YNiNpO6 (space group P-31c) / r²SCAN+U / zz component of the O electric-field-gradient tensor in its principal axis system: -3.66 ×10²¹ V/m² / EFG asymmetry parameter η at the O site: 0.67 / magnitude of the O quadrupole coupling constant: 2.27 MHz / highest-frequency O NQR line: 0.634 MHz
Hf2Rh4Pd2B (space group I4/mmm) / DFT (r2SCAN) / zz component of the Hf electric-field-gradient tensor in its principal axis system: -3.10 ×10²¹ V/m² / EFG asymmetry parameter η at the Hf site: 0.00 / magnitude of the Hf quadrupole coupling constant: 252 MHz / highest-frequency Hf NQR line: 54.0 MHz / zz component of the Pd electric-field-gradient tensor in its principal axis system: -3.58 ×10²¹ V/m² / EFG asymmetry parameter η at the Pd site: 0.00
ZrTa4Nb5 (space group P4/mmm) / DFT (r2SCAN) / zz component of the Zr electric-field-gradient tensor in its principal axis system: -4.46 ×10²¹ V/m² / EFG asymmetry parameter η at the Zr site: 0.00 / magnitude of the Zr quadrupole coupling constant: 19.0 MHz / highest-frequency Zr NQR line: 5.70 MHz
La3BiTe2 (space group Immm) / r²SCAN+rVV10 / zz component of the Bi electric-field-gradient tensor in its principal axis system: 3.54 ×10²¹ V/m² / EFG asymmetry parameter η at the Bi site: 0.68 / magnitude of the Bi quadrupole coupling constant: 36.1 MHz / highest-frequency Bi NQR line: 5.78 MHz / zz component of the Te electric-field-gradient tensor in its principal axis system: 0.62 ×10²¹ V/m² / EFG asymmetry parameter η at the Te site: 0.50
Hf2TiNi3 (space group Pmmn) / DFT (r2SCAN) / zz component of the Hf electric-field-gradient tensor in its principal axis system: 4.61 ×10²¹ V/m² / EFG asymmetry parameter η at the Hf site: 0.03 / magnitude of the Hf quadrupole coupling constant: 375 MHz / highest-frequency Hf NQR line: 80.4 MHz / zz component of the Ti electric-field-gradient tensor in its principal axis system: 2.17 ×10²¹ V/m² / EFG asymmetry parameter η at the Ti site: 0.58
BaAu3GaAl (space group Cmcm) / DFT (r2SCAN) / zz component of the Ba electric-field-gradient tensor in its principal axis system: -2.21 ×10²¹ V/m² / EFG asymmetry parameter η at the Ba site: 0.87 / magnitude of the Ba quadrupole coupling constant: 12.6 MHz / highest-frequency Ba NQR line: 7.06 MHz / zz component of the Ga electric-field-gradient tensor in its principal axis system: 4.09 ×10²¹ V/m² / EFG asymmetry parameter η at the Ga site: 0.89
BaLaMnSnO6 (space group Cm) / r²SCAN+U / zz component of the Ba electric-field-gradient tensor in its principal axis system: -6.96 ×10²¹ V/m² / EFG asymmetry parameter η at the Ba site: 0.78 / magnitude of the Ba quadrupole coupling constant: 39.7 MHz / highest-frequency Ba NQR line: 21.8 MHz / zz component of the La electric-field-gradient tensor in its principal axis system: -5.74 ×10²¹ V/m² / EFG asymmetry parameter η at the La site: 0.74
BaCrOsO6 (space group P312) / DFT (r2SCAN) / zz component of the Ba electric-field-gradient tensor in its principal axis system: -5.21 ×10²¹ V/m² / EFG asymmetry parameter η at the Ba site: 0.00 / magnitude of the Ba quadrupole coupling constant: 29.7 MHz / highest-frequency Ba NQR line: 14.9 MHz / zz component of the Cr electric-field-gradient tensor in its principal axis system: -1.85 ×10²¹ V/m² / EFG asymmetry parameter η at the Cr site: 0.00
Li2NiO3 (space group C2/m) / r²SCAN+U / zz component of the Ni electric-field-gradient tensor in its principal axis system: 0.25 ×10²¹ V/m² / EFG asymmetry parameter η at the Ni site: 0.45 / magnitude of the Ni quadrupole coupling constant: 0.970 MHz / highest-frequency Ni NQR line: 0.501 MHz
Pb3Zn3V2TeO14 (space group P321) / DFT (r2SCAN) / zz component of the Pb electric-field-gradient tensor in its principal axis system: -34.8 ×10²¹ V/m² / EFG asymmetry parameter η at the Pb site: 0.33 / zz component of the Zn electric-field-gradient tensor in its principal axis system: -4.89 ×10²¹ V/m² / EFG asymmetry parameter η at the Zn site: 0.95 / magnitude of the Zn quadrupole coupling constant: 14.4 MHz / highest-frequency Zn NQR line: 3.85 MHz
Zr3Ru2IrGa3 (space group P-62m) / DFT (r2SCAN) / zz component of the Zr electric-field-gradient tensor in its principal axis system: 1.96 ×10²¹ V/m² / EFG asymmetry parameter η at the Zr site: 0.03 / magnitude of the Zr quadrupole coupling constant: 8.34 MHz / highest-frequency Zr NQR line: 2.50 MHz / zz component of the Ru electric-field-gradient tensor in its principal axis system: 10.6 ×10²¹ V/m² / EFG asymmetry parameter η at the Ru site: 0.00
Y6P2TeS3 (space group C2/m) / DFT (r2SCAN) / zz component of the P electric-field-gradient tensor in its principal axis system: 0.53 ×10²¹ V/m² / EFG asymmetry parameter η at the P site: 0.38 / zz component of the Te electric-field-gradient tensor in its principal axis system: -2.11 ×10²¹ V/m² / EFG asymmetry parameter η at the Te site: 0.99